First-principles data

rhombohedral Sc3C2 (space group R-3m) was studied in PET-OMat-S (machine-learned potential), where its wavenumber of the lowest-lying optical phonon at the Brillouin zone centre (negative if imaginary) equals 109.2 cm-1.
Within PET-OMat-S (machine-learned potential), monoclinic Zn3PCl3 (space group Pm) is found to have a wavenumber of the lowest-lying optical phonon at the Brillouin zone centre (negative if imaginary) of 52.16 cm-1.